r2SCAN meta-GGA run on YPd4 (Imma) finished: volume of the unit cell (Z = 4) = 340.4 Å³
r2SCAN meta-GGA run on Ca2Ir3Ga (R-3m) finished: unit-cell volume (hexagonal axes) = 320.0 Å³, number of atoms in the cell = 18
HSE06 hybrid DFT run on Zr2SiGe3 (Amm2) finished: cell volume V (12 atoms) = 210.8 Å³
DFT (PBEsol) run on Ti3SbGa2N2 (P3m1) finished: unit cell volume (Z = 1) = 120.4 Å³
r²SCAN+rVV10 run on Na2SnCl6 (R3) finished: unit cell volume (hexagonal axes) = 687.7 Å³, number of atoms in the cell = 27
RPBE run on CaCdO2 (P4/mmm) finished: unit cell volume (Z = 1) = 62.12 Å³
r²SCAN+rVV10 run on TaCo3CuAs4 (R3m) finished: conventional cell volume (hexagonal axes, 27 atoms) = 395.3 Å³
r2SCAN meta-GGA run on MgCdGe4 (P2/m) finished: unit cell volume = 130.3 Å³, number of formula units Z = 1
DFT (PBE) run on Sr2TiSnO6 (P4/mmm) finished: cell volume = 130.2 Å³, number of formula units Z = 1
r²SCAN+rVV10 run on Li2CaIn (Fm-3m) finished: cell volume V = 348.8 Å³, number of atoms in the cell = 16
r2SCAN meta-GGA run on IrSn2 (Fm-3m) finished: unit cell volume = 258.3 Å³, number of formula units Z = 4
r²SCAN+rVV10 run on Al3BC3 (P63/mmc) finished: cell volume V (Z = 2) = 158.5 Å³
r²SCAN+rVV10 run on Lu2AgAsTe2 (R-3m) finished: unit cell volume (hexagonal axes) = 461.3 Å³, number of formula units Z = 3
DFT (PBEsol) run on PbSb2O6-type CaSb2O6 (P-31m) finished: cell volume (9 atoms) = 121.1 Å³
r²SCAN+rVV10 run on CsNa2SbS4 (I-42m) finished: unit cell volume (16 atoms) = 468.5 Å³
EAM (force field) run on Fe2Pd (Cmmm) finished: unit cell volume (12 atoms) = 154.4 Å³